First-principles data

We ran r²SCAN+rVV10 on tetragonal ordered Rb$_{0.6}$Na$_{0.4}$I$_{0.6}$Cl$_{0.4}$ (space group I4/mmm, #139) and found that its Bader volume averaged over Rb sites is 30.6 Å³, its Bader volume averaged over Na sites is 10.5 Å³, its Bader volume averaged over I sites is 66.3 Å³ and its Bader volume averaged over Cl sites is 39.7 Å³. When NaAcO2 (space group I41/amd) is calculated with r2SCAN meta-GGA, the Bader volume averaged over Na sites is 10.0 Å³, the Bader volume averaged over Ac sites is 23.0 Å³ and the Bader volume averaged over O sites is 20.0 Å³. We ran r2SCAN meta-GGA on orthorhombic CaGdNi$_{2}$Zn (space group Imm2, #44) and found that its Bader volume averaged over Ca sites is 13.5 Å³, its Bader volume averaged over Gd sites is 19.8 Å³, its Bader volume averaged over Ni sites is 20.1 Å³ and its Bader volume averaged over Zn sites is 19.7 Å³. When SrPd6As2 (space group P4/mmm) is calculated with r2SCAN meta-GGA, the Bader volume averaged over Sr sites is 18.1 Å³, the Bader volume averaged over Pd sites is 17.2 Å³ and the Bader volume averaged over As sites is 19.6 Å³. We ran r2SCAN meta-GGA on orthorhombic La$_{2}$AcGaN$_{4}$ (space group Cmcm, #63) and found that its Bader volume averaged over La sites is 19.0 Å³, its Bader volume averaged over Ga sites is 10.7 Å³, its Bader volume averaged over Ac sites is 23.5 Å³ and its Bader volume averaged over N sites is 16.5 Å³. We ran r2SCAN meta-GGA on cubic ScNiAuIn (space group F$\bar{4}$3m, #216) and found that its Bader volume averaged over Sc sites is 10.6 Å³, its Bader volume averaged over Ni sites is 16.8 Å³, its Bader volume averaged over Au sites is 23.5 Å³ and its Bader volume averaged over In sites is 17.8 Å³. When orthorhombic Sc$_{3}$CSe$_{2}$ (space group Immm, #71) is calculated with r2SCAN meta-GGA, the Bader volume averaged over Sc sites is 10.6 Å³, the Bader volume averaged over C sites is 20.3 Å³ and the Bader volume averaged over Se sites is 27.2 Å³. We ran r2SCAN meta-GGA on KNa2BN2 (space group I4/mmm) and found that its Bader volume averaged over K sites is 20.5 Å³, its Bader volume averaged over Na sites is 9.0 Å³, its Bader volume averaged over B sites is 3.4 Å³ and its Bader volume averaged over N sites is 24.5 Å³. We ran r2SCAN meta-GGA on trigonal YMgPt$_{2}$Ga$_{2}$ (space group P$\bar{3}$m1, #164) and found that its Bader volume averaged over Y sites is 15.2 Å³, its Bader volume averaged over Mg sites is 5.5 Å³, its Bader volume averaged over Pt sites is 28.0 Å³ and its Bader volume averaged over Ga sites is 16.2 Å³. When orthorhombic scandium digermanide (ScGe$_{2}$) (space group Cmcm, #63) is calculated with r2SCAN meta-GGA, the Bader volume averaged over Sc sites is 11.3 Å³ and the Bader volume averaged over Ge sites is 22.0 Å³. When hexagonal MoCuP$_{2}$ (space group P6$_{3}$/mmc, #194) is calculated with r2SCAN meta-GGA, the Bader volume averaged over Mo sites is 13.7 Å³, the Bader volume averaged over Cu sites is 10.6 Å³ and the Bader volume averaged over P sites is 16.7 Å³. When orthorhombic Ba$_{5}$Eu (space group Cmmm, #65) is calculated with r2SCAN meta-GGA, the Bader volume averaged over Ba sites is 59.8 Å³ and the Bader volume averaged over Eu sites is 79.0 Å³. When cubic Cs$_{4}$Ca$_{3}$PuCl$_{12}$ (space group Im$\bar{3}$m, #229) is calculated with r²SCAN+U, the Bader volume averaged over Cs sites is 41.0 Å³, the Bader volume averaged over Ca sites is 12.9 Å³, the Bader volume averaged over Pu sites is 22.9 Å³ and the Bader volume averaged over Cl sites is 35.6 Å³. When trigonal Fe$_{2}$SnBr$_{6}$Cl$_{2}$ (space group P$\bar{3}$, #147) is calculated with r²SCAN+U+rVV10, the Bader volume averaged over Fe sites is 12.3 Å³, the Bader volume averaged over Sn sites is 22.9 Å³, the Bader volume averaged over Br sites is 37.8 Å³ and the Bader volume averaged over Cl sites is 35.1 Å³. We ran r2SCAN meta-GGA on CaRh2Al8 (space group Pbam) and found that its Bader volume averaged over Ca sites is 14.0 Å³, its Bader volume averaged over Rh sites is 36.5 Å³ and its Bader volume averaged over Al sites is 12.7 Å³. When Y3MnS6 (space group Cmc21) is calculated with r2SCAN meta-GGA, the Bader volume averaged over Y sites is 14.6 Å³, the Bader volume averaged over Mn sites is 13.0 Å³ and the Bader volume averaged over S sites is 28.7 Å³. When hexagonal nickel nitride is calculated with r2SCAN meta-GGA, the Bader volume averaged over Ni sites is 10.3 Å³ and the Bader volume averaged over N sites is 7.6 Å³. We ran r2SCAN meta-GGA on orthorhombic Hf$_{4}$V$_{3}$Mn$_{5}$ (space group Amm2, #38) and found that its Bader volume averaged over Hf sites is 15.7 Å³, its Bader volume averaged over V sites is 14.3 Å³ and its Bader volume averaged over Mn sites is 16.6 Å³. We ran r2SCAN meta-GGA on Y8Ge5Se (space group I-4) and found that its Bader volume averaged over Y sites is 17.2 Å³, its Bader volume averaged over Ge sites is 34.7 Å³ and its Bader volume averaged over Se sites is 31.9 Å³. We ran r²SCAN+rVV10 on tetragonal C$_{8}$H$_{16}$HgMnN$_{12}$S$_{8}$ (space group I$\bar{4}$, #82) and found that its Bader volume averaged over Hg sites is 21.4 Å³, its Bader volume averaged over Mn sites is 12.0 Å³, its Bader volume averaged over C sites is 8.7 Å³, its Bader volume averaged over N sites is 17.3 Å³, its Bader volume averaged over H sites is 3.2 Å³ and its Bader volume averaged over S sites is 29.5 Å³. We ran r2SCAN meta-GGA on orthorhombic ScCuZn$_{2}$ (space group Cmcm, #63) and found that its Bader volume averaged over Sc sites is 11.8 Å³, its Bader volume averaged over Cu sites is 16.5 Å³ and its Bader volume averaged over Zn sites is 17.0 Å³. We ran r2SCAN meta-GGA on hexagonal Au$_{7}$Al$_{3}$ (space group P6$_{3}$mc, #186) and found that its Bader volume averaged over Au sites is 22.5 Å³ and its Bader volume averaged over Al sites is 6.5 Å³. We ran r2SCAN meta-GGA on monoclinic LiPdAu$_{2}$O$_{4}$ (space group C2/m, #12) and found that its Bader volume averaged over Li sites is 2.7 Å³, its Bader volume averaged over Pd sites is 10.9 Å³, its Bader volume averaged over Au sites is 18.2 Å³ and its Bader volume averaged over O sites is 11.1 Å³. We ran r2SCAN meta-GGA on orthorhombic Mg$_{5}$Zn$_{2}$In$_{4}$ (space group Pbam, #55) and found that its Bader volume averaged over Mg sites is 7.5 Å³, its Bader volume averaged over Zn sites is 28.3 Å³ and its Bader volume averaged over In sites is 34.6 Å³. We ran r2SCAN meta-GGA on CrAu3 (space group Pmmn) and found that its Bader volume averaged over Cr sites is 11.2 Å³ and its Bader volume averaged over Au sites is 18.9 Å³. We ran r²SCAN+rVV10 on orthorhombic TeS$_{7}$Cl$_{2}$ (space group Pnma, #62) and found that its Bader volume averaged over Te sites is 24.6 Å³, its Bader volume averaged over S sites is 25.3 Å³ and its Bader volume averaged over Cl sites is 29.2 Å³. We ran r2SCAN meta-GGA on orthorhombic CaLaPtZn (space group Amm2, #38) and found that its Bader volume averaged over Ca sites is 15.4 Å³, its Bader volume averaged over La sites is 24.6 Å³, its Bader volume averaged over Pt sites is 33.6 Å³ and its Bader volume averaged over Zn sites is 27.8 Å³. We ran r²SCAN+rVV10 on triclinic Hg$_{2}$AsF$_{3}$ (space group P$\bar{1}$, #2) and found that its Bader volume averaged over Hg sites is 31.3 Å³, its Bader volume averaged over As sites is 15.6 Å³ and its Bader volume averaged over F sites is 14.9 Å³. When FrLu3F10 (space group P3m1) is calculated with r2SCAN meta-GGA, the Bader volume averaged over Fr sites is 40.5 Å³, the Bader volume averaged over Lu sites is 11.5 Å³ and the Bader volume averaged over F sites is 15.9 Å³. We ran r²SCAN+rVV10 on monoclinic TlIn$_{5}$I$_{6}$ (space group C2/m, #12) and found that its Bader volume averaged over Tl sites is 33.5 Å³, its Bader volume averaged over In sites is 32.1 Å³ and its Bader volume averaged over I sites is 49.5 Å³. When tetragonal ZrCo$_{2}$Cu (space group P4/mmm, #123) is calculated with r2SCAN meta-GGA, the Bader volume averaged over Zr sites is 12.2 Å³, the Bader volume averaged over Co sites is 13.4 Å³ and the Bader volume averaged over Cu sites is 13.2 Å³. We ran r²SCAN+rVV10 on C11H11NO3 (space group P-1) and found that its Bader volume averaged over C sites is 8.9 Å³, its Bader volume averaged over H sites is 6.3 Å³, its Bader volume averaged over O sites is 17.1 Å³ and its Bader volume averaged over N sites is 13.3 Å³.